Simulation summary

- triclinic C₁₆H₁₈S₂ [P-1, no. 2]: r2SCAN+SOC VB spin splitting 0.00 meV, valence-band linear Rashba/Dresselhaus spin-splitting coefficient 0.00 eV Å, conduction-band spin splitting 0.00 meV, conduction-band spin-splitting constant α 0.00 eV Å
- hexagonal NaAlAsH [P6₃mc, no. 186]: r2SCAN+SOC VB spin splitting 0.00 meV, conduction-band spin splitting 0.00 meV, conduction-band spin-splitting constant α 0.08 eV Å
- Rb3Sc(PO4)2 [P-3m1]: r2SCAN+SOC VB spin splitting 0.00 meV, valence-band linear Rashba/Dresselhaus spin-splitting coefficient 0.00 eV Å, conduction-band spin splitting 0.00 meV, conduction-band spin-splitting constant α 0.00 eV Å
- RbTlSnF6 [P-31c]: r2SCAN+SOC VB spin splitting 0.00 meV, valence-band linear Rashba/Dresselhaus spin-splitting coefficient 0.00 eV Å, conduction-band spin splitting 0.00 meV, conduction-band spin-splitting constant α 0.00 eV Å
- orthorhombic FrMgAlF₆ [Imma, no. 74]: r2SCAN+SOC VB spin splitting 0.00 meV, valence-band linear Rashba/Dresselhaus spin-splitting coefficient 0.00 eV Å, conduction-band spin splitting 0.00 meV, conduction-band spin-splitting constant α 0.00 eV Å
- monoclinic CaZn₂Cl₆ [C2/m, no. 12]: r2SCAN+SOC VB spin splitting 0.00 meV, valence-band linear Rashba/Dresselhaus spin-splitting coefficient 0.00 eV Å, conduction-band spin splitting 0.00 meV, conduction-band spin-splitting constant α 0.00 eV Å
- tetragonal Ag₃CuS₂ [I4₁/amd, no. 141]: r2SCAN+SOC VB spin splitting 0.00 meV, valence-band linear Rashba/Dresselhaus spin-splitting coefficient 0.00 eV Å, conduction-band spin splitting 0.00 meV, conduction-band spin-splitting constant α 0.00 eV Å
- orthorhombic Ag₃PSe₄ [Pmn2₁, no. 31]: r2SCAN+SOC VB spin splitting 10 meV, conduction-band spin splitting 0.00 meV